Computed values

crystal & space group & system & measured & method & remark & result \\
\hline
CrFeCoSn & F-43m & - & - & DFT (PBEsol) & doubtful & volume 13 Å^3/atom \\
SrGe$_4$O$_9$ & P321 & - & - & DFT (r2SCAN) & signs depend on the cell's orientation & electronic part of the linear electro-optic coefficient r$_{41}$ 0.00 pm/V; electronic part of the linear electro-optic coefficient r$_{11}$ 0.06 pm/V \\
Cd$_2$GeO$_4$ & C2/m & - & - & DFT (PBEsol) & doubtful & average high-frequency dielectric constant 6.096 \\
K$_3$OCl & Pnma & - & - & r²SCAN+rVV10 & - & energy above the hull (EAH) 23 meV per atom; cohesive energy of the solid 3.01 eV/atom; ρ 2.14 g/cc \\
Ce$_2$N$_2$Se & P-3m1 & - & - & DFT (r2SCAN) & - & average on-site IFC (Ce) 216 N/m; average on-site IFC (N) 137 N/m; average on-site IFC (Se) 87 N/m \\
K2YBiS4 & P2/m & +1.5% uniaxial strain along [100] & - & hybrid DFT (HSE06) & - & lowest q = 0 optical phonon frequency ν$_{opt}$ (minus sign if imaginary) 48.47 cm^-1 \\
CaAgBi & P63mc & - & - & PET-OMat-S (machine-learned potential) & without LO-TO splitting & highest-frequency Γ mode without LO–TO splitting 184 cm^-1 \\
(S$_8$)$_3$(AsI$_3$) & R3m & - & - & r²SCAN+rVV10 shifted to the HSE06 gap & - & direct absorption edge (α = 1 μm⁻¹) 3.28 eV; calculated blueshift of the absorption onset from the bandgap 0.41 eV; direct absorption edge (α = 10 μm⁻¹) 3.48 eV; linear absorption coefficient (direct transitions, 589 nm) 0.00 per μm; ideal solar cell efficiency for a 0.5 μm thick absorber with direct absorption only 2.0 % \\
CsKBiF6 & P3m1 & - & - & DFT (PBEsol) & - & lowest q = 0 optical phonon frequency ν$_{opt}$ (minus sign if imaginary) -32.16 cm^-1 \\
FrH & Pm-3m & - & - & DFT (r2SCAN) & - & bulk elastic modulus 14 GPa \\
In4AlSb5 & I-4m2 & +1.5% shear strain between [110] and [001] & - & DFT (PBEsol) & - & calculated E$_g$ 0.0 eV \\
GeTa$_2$O$_7$ & C2 & - & - & r²SCAN+rVV10 & - & net spin moment 0.0 μB/atom \\
Li$_2$CuSb & F-43m & - & - & DFT (r2SCAN) & - & net spin moment 0.0 μB/atom \\
Au6Al2Sn & C2/m & - & - & DFT (r2SCAN) & - & CIE 1976 lightness 87; color coordinate a* 2; b* 3; chroma (C*$_{ab}$) 4 \\
LaB2O4F & Pbca & - & - & DFT (r2SCAN) & without LO-TO splitting & highest-frequency Γ mode without LO–TO splitting 1583 cm^-1 \\
Zr$_2$PdSb & P2$_1$/m & - & - & DFT (r2SCAN) & - & average Bader charge of Zr 1.51 e; average Bader charge of Pd -1.70 e; average Bader charge of Sb -1.32 e \\
ZnSnSiO$_5$ & P-1 & - & - & r²SCAN+rVV10 & - & ρ 5.41 g/cc; energy relative to competing phases 88 meV per atom; cohesive energy of the solid 5.25 eV/atom \\
Pb$_4$HgSTe$_4$ & R-3m & - & - & PET-OMat-S (machine-learned potential) & - & lowest q = 0 optical phonon frequency ν$_{opt}$ (minus sign if imaginary) 20.84 cm^-1 \\
Ti$_7$Si$_3$ & Fmmm & - & - & PET-OMat, harmonic, on a structure that the potential relaxed and DFT didn't & - & lowest zone-center optical phonon frequency (MLIP, imaginary shown as negative) -21 cm^-1; ML-potential frequency of the top Gamma-point phonon excluding the LO shift 449 cm^-1; lowest vibrational wavenumber among modes that double the unit cell (machine-learned force field, negative when imaginary) -21 cm^-1; largest imaginary phonon frequency from a machine-learning potential (given as negative, 0 if none) -21 cm^-1; upper limit of the phonon spectrum predicted by an ML potential 449 cm^-1 \\
GdRuCu & Imma & - & - & DFT (r2SCAN) & - & partial DOS of Gd 5d states at E$_F$ per eV and Gd atom 0.55; partial DOS of Gd 4f states at E$_F$ per eV and Gd atom 0.032; partial DOS of Ru 4d states at E$_F$ per eV and Ru atom 0.89; partial DOS of Cu 3d states at E$_F$ per eV and Cu atom 0.12 \\
SrPd$_3$Al$_2$ & Cmcm & - & - & DFT (r2SCAN) & - & Al quadrupolar coupling magnitude 2.75 MHz; highest Al NQR frequency 0.761 MHz \\
Ag$_5$NiBr$_8$ & Immm & - & - & r²SCAN+U+rVV10 & - & average Bader volume per Ag atom 19.0 Å^3; average Bader volume per Ni atom 11.4 Å^3; average Bader volume per Br atom 30.1 Å^3 \\
MnSn2S4 & Imma & - & - & DFT (r2SCAN) & - & zz component of the Mn electric-field-gradient tensor in its principal axis system 1.95 ×10²¹ V/m²; quadrupole asymmetry parameter for manganese 0.48; Mn quadrupolar coupling magnitude 15.6 MHz; highest Mn NQR frequency 4.49 MHz \\
P6$_3$/mmc Ru(0001) deposited on F-43m AlAs(111)A & - & - & - & r²SCAN+rVV10 & this method failed a lab check: work of separation & work of separation 2.33 J m-2 \\
SrCaMgF$_6$ & P-31c & CB electrons & - & r²SCAN with spin–orbit coupling & - & thermoelectric power at room temperature and a carrier density of 1e+18 cm⁻³ -420 μV/K; thermoelectric power at room temperature and a carrier density of 1e+19 cm⁻³ -227 μV/K; thermoelectric power at room temperature and a carrier density of 1e+20 cm⁻³ -73 μV/K \\
HfSnSi2O7 & C2 & holes & - & HSE06 with spin–orbit coupling & - & thermoelectric power at 900 K and a carrier density of 1e+18 cm⁻³ 793 μV/K; thermoelectric power at 900 K and a carrier density of 1e+19 cm⁻³ 595 μV/K; thermoelectric power at 900 K and a carrier density of 1e+20 cm⁻³ 397 μV/K; thermoelectric power at 900 K and a carrier density of 1e+21 cm⁻³ 201 μV/K \\
Mg5Pd6Ag4Si16 & F-43m & - & - & DFT (r2SCAN) & - & bulk elastic modulus 111 GPa \\
wurtzite-stannite Cu$_2$ZnSnS$_4$ & - & at 4 GPa & Cu2ZnSnS4 (I-4) at ambient pressure: refractive index 2.817 (at 590.4 nm, 300 K, spectroscopic ellipsometry) & hybrid DFT (HSE06) & - & optical absorption threshold at 10 per micron 3.165 eV; R at 589 nm 20.70 %; optical constant n at 589 nm 2.657; absorption index k at 589 nm 0.168; optical constant n at 193 nm 2.593; absorption index k at 193 nm 1.332 \\
Ba$_3$Ga$_2$N$_4$ & Pnna & (111) surface, Ga termination above Ba & - & DFT (r2SCAN) & - & specific surface energy 0.7 J m-2 \\
AsTeCl & P3m1 & - & - & r²SCAN+rVV10 & - & average on-site IFC (As) 102 N/m; average on-site IFC (Te) 109 N/m; average on-site IFC (Cl) 34 N/m \\
V$_2$CrIr$_9$ & P4/mmm & - & - & DFT (r2SCAN) & - & bulk elastic modulus 332 GPa \\
Ni$_2$GeF$_8$ & C2/m & - & - & r²SCAN+U and HSE06 & - & ε$_s$ 6 \\